[r2SCAN with HSE06 band edges] Sr2NdTaO6 (P21/c), Ta on Nd's site, in the growth that favours it most: formation energy with Fermi level at valence band top (charge +2) = -7.50 eV, formation energy with Fermi level at valence band top (charge +1) = -3.05 eV, formation energy with Fermi level at valence band top (charge 0) = 2.13 eV, formation energy with Fermi level at valence band top (charge -1) = 7.06 eV, formation energy with Fermi level at valence band top (charge -2) = 12.61 eV
[r²SCAN] Cu3Sn (Pm-3m) (remark: metallic, and in good metals electrons carry most of the heat): electronic thermal conductivity by Wiedemann Franz at 300 K = 130 W/(m K), bulk over shear modulus = 2.70, longitudinal sound speed = 4.53 km/s, transverse sound speed = 2.26 km/s, mean sound speed = 2.53 km/s, Debye temperature = 313 K, minimum lattice thermal conductivity = 0.87 W/(m K)
[r²SCAN] AlPd gate on a-ZrO2 (remark: a learned potential made the glass): work function of the parted electrode = 4.33 eV, unrelaxed work of separation = 1.82 J/m²
[r2SCAN with spin–orbit coupling] NaCs2As (#194): valence spin splitting = 0.00 meV, valence spin splitting coefficient α = 0.00 eV Å, conduction spin splitting = 0.00 meV, conduction spin splitting coefficient α = 0.00 eV Å
[r2SCAN+rVV10 shifted to the HSE06 gap] C32H20Cl4Cu2N2O8 (#12): refractive index at 589 nm (at 23° from c) = 1.64, refractive index at 589 nm (at 56° from a) = 1.73, refractive index at 589 nm (along b) = 1.74
[PBE] EuIrGe3 (I4mm): elastic constant C33 = 156 GPa, elastic constant C44 = 36.9 GPa, elastic constant C66 = 40.4 GPa
[r²SCAN] Ir5Ni5La2 (#47): elastic constant (C44) = 69.6 GPa, elastic constant (C55) = 90.0 GPa, elastic constant (C66) = 89.7 GPa
[r2SCAN+U] TiCrSr2O6 (#12): theoretical band gap = 0.2 eV
[r²SCAN] Nb2Si (#140): interband ε2 (3 eV) = 17, interband ε2 (5 eV) = 10
[r2SCAN+rVV10] USrRb2Te4 (#10): mean Bader basin volume (Rb) = 30.4 Å³, mean Bader basin volume (Sr) = 20.5 Å³, mean Bader basin volume (U) = 23.6 Å³, mean Bader basin volume (Te) = 53.0 Å³
[r2SCAN+rVV10 shifted to the HSE06 gap] InAg4Y3S8 (#166): theoretical onset above band gap = 0.75 eV, onset of direct absorption at 10 per μm = 2.98 eV, direct absorption at 589 nm = 3.7 per μm, efficiency of an ideal solar cell 0.5 μm thick by direct absorption = 12.1 %
[HSE06] (10-11) HfCaO3 surface (#148), thickness t = 9.1 Å: theoretical band gap = 4.9 eV
[r2SCAN+rVV10] AuBa2Sb2 (#12): electrons per atom (filled shells, Ba 5p) = 6.0, band centre from the Fermi level (filled shells, Ba 5p) = -14.16 eV, electrons per atom (filled shells, Au 5d) = 9.8, band centre from the Fermi level (filled shells, Au 5d) = -5.11 eV, electrons per atom (filled shells, Sb 5s) = 1.8, band centre from the Fermi level (filled shells, Sb 5s) = -9.41 eV
[PBEsol] LaYMn2Ru2P4 (C222): lowest optical phonon at the zone centre (negative if imaginary) = 107.6 cm⁻¹
[r2SCAN+U] LaW8O24 (I4/mmm): mean Bader charge (La) = 2.18 e, mean Bader charge (W) = 3.17 e, mean Bader charge (O) = -1.15 e
[HSE06] MnHgKCl5 (#15): sizes of the largest moments within atomic spheres (Mn) = 4.33 μB
[HSE06] RhPdGeO6 (#102): sizes of the largest moments within atomic spheres (Rh) = 0.54 μB
[r2SCAN+rVV10 shifted to the HSE06 gap] Pd2SeBr2 (#141): refractive index at 589 nm (across c) = 2.74, refractive index at 589 nm (along c) = 4.48
[r²SCAN] DyLiP4O12 (#15): electron Frohlich coupling = 2.44, electron polaron binding = 172 meV, electron polaron mass = 0.86 m_e, hole Frohlich coupling = 12.5, mean longitudinal polar phonon = 68 meV
[r²SCAN] La6Rh3Pd (P21/m): mean Bader charge (La) = 1.19 e, mean Bader charge (Rh) = -1.83 e, mean Bader charge (Pd) = -1.62 e
[r2SCAN with spin–orbit coupling] W2InAgO8 (#13), hole-type charge carriers (remark: The holes are so heavy that they may hop rather than move in bands, which the calculation assumes): highest power factor over relaxation time (300 K) = 5.4 ×10¹⁰ W/(m K² s), highest power factor over relaxation time (600 K) = 6.3 ×10¹⁰ W/(m K² s), highest power factor over relaxation time (900 K) = 6.1 ×10¹⁰ W/(m K² s)
[r²SCAN] Zn2Y2Se (#166): unscreened plasma energy of free electrons = 3.98 eV, least unscreened plasma energy over polarisations = 3.39 eV, lowest plasmon = 14.45 eV, plasmonic quality −ε1/ε2 at 633 nm = 0.30, sunlight absorbed by an opaque piece = 48 %, daylight through a 10 nm film = 50 %
[r²SCAN] Hf2S (#194): nearest neighbours (Hf–S) = 2.63 Å
[r2SCAN+rVV10] BaCaZnP2 (Cmc21), at 600 K: median free path (heat carriers) = 15 nm, median speed (heat carriers) = 2.0 km/s, median lifetime (heat carriers) = 6.8 ps